{"compound": "NbSe2I2", "space_group": "C2/m", "method": "r²SCAN+rVV10", "theoretical density [g/cm^3]": 5.54, "energy relative to the most stable decomposition products [meV/atom]": -27, "energy of cohesion [eV/atom]": 3.69}
{"compound": "rhombohedral BiMgI2", "space_group": "R-3m", "system": "spin polarization neglected", "method": "rev-vdW-DF2", "theoretical density [g/cm^3]": 5.59}